First-principles data

| formula | space group | case | theory | mean isomer shift δ with respect to metallic iridium [mm/s] |
|---|---|---|---|---|
| IrCoHf₂As₂ | No. 6 | recoil-free γ-ray resonance absorption by iridium-193 | r2SCAN | 0.46 |
| Ir₂HfSc₃ | No. 26 | recoil-free γ-ray resonance absorption by iridium-193 | r2SCAN | 2.63 |
| ZnIr₄La | No. 187 | recoil-free γ-ray resonance absorption by iridium-193 | r2SCAN | 0.89 |
| GaIr₂Sc₆ | No. 71 | recoil-free γ-ray resonance absorption by iridium-193 | r2SCAN | 2.54 |